When Sc2Pd6Pt in Fmmm is calculated with r2SCAN, the mean atomic volume is 15.8 Å^3/atom. When Mn3Sr2As2O2 in I-4m2, tetragonal (at the lattice parameters of Ba2Mn3As2O2) is calculated with SOGGA, the magnetic moment per atom is 0.47 Bohr magnetons per atom. We ran r2SCAN+rVV10 on Am2OI3 in C2/m, monoclinic and found that its number of electrons in occupied 6d states per Am atom is 1.3, its occupied Am 6d band center relative to the Fermi level is -3.64 eV, its number of electrons in occupied 5f states per Am atom is 6.6, its occupied Am 5f band center relative to the Fermi level is -0.66 eV, its number of electrons in occupied 2p states per O atom is 4.7 and its occupied O 2p band center relative to the Fermi level is -4.35 eV. We ran r2SCAN with HSE06 band edges on Cu on Zn's site in stannite Cu2ZnGeS4 in I-42m (in the growth that favours it most) and found that its energy of defect formation with the Fermi level at the gap centre is 0.00 eV. When MoCeSrN4 in P21/m, monoclinic is calculated with r2SCAN, the E_hull is 76 meV per atom, the cohesion energy is 5.45 eV per atom and the volumetric mass density is 5.28 g/cc. When C7H3KN2O6 in C2/c is calculated with r2SCAN+rVV10, the E(VB) − E(VB−1) is 0.00 eV. We ran r2SCAN on BaSr3Ag2 in C2/m and found that its elastic stiffness C46 is -2.5 GPa. When free carriers (electrons) in Au2P3 in C2/m, monoclinic is calculated with r2SCAN + SOC (remark: The undoped crystal's own electrons and holes change the coefficient by 10 μV/K or more up to 10¹⁹ per cm³ at 300 K, up to 10²⁰ at 600 K and up to 10²⁰ at 900 K, and the second set's often at heavier doping and lower temperature too. Those values, of which some even have their sign reversed, hang on the overlap, and on giving electrons and holes the same relaxation time. r2SCAN can close a real gap. HSE06 gives these bands no gap), the thermopower S with 1e+18 carriers/cm³ at 900 K is 9 μV K⁻¹, the thermopower S with 1e+19 carriers/cm³ at 900 K is 4 μV K⁻¹, the thermopower S with 1e+20 carriers/cm³ at 900 K is -44 μV K⁻¹ and the thermopower S with 1e+21 carriers/cm³ at 900 K is -74 μV K⁻¹. When ordered Hg0.5Cd0.5Te in P3m1, trigonal is calculated with r2SCAN+rVV10, the rigidity modulus is 12.9 GPa, the Young's modulus is 35.2 GPa, the Poisson's ratio is 0.36, the volumetric mass density is 6.80 g/cc, the bulk modulus −V(∂P/∂V) is 42.6 GPa and the universal anisotropy index A^U is 0.34. When CuSb2Xe2F16 in P21/c, monoclinic is calculated with r2SCAN+rVV10, the magnetic moment per atom is 0.05 Bohr magnetons per atom. We ran r2SCAN+U on FeNiLaCaO6 in Pc, monoclinic and found that its mean net atomic charge of Ca from Bader analysis is 1.62 e, its mean net atomic charge of La from Bader analysis is 2.18 e, its mean net atomic charge of Ni from Bader analysis is 1.42 e, its mean net atomic charge of Fe from Bader analysis is 1.97 e and its mean net atomic charge of O from Bader analysis is -1.20 e. We ran r2SCAN on CdCu2Tl3F9 in P-3m1, trigonal and found that its Cu magnetic moment is 0.77 μ_B.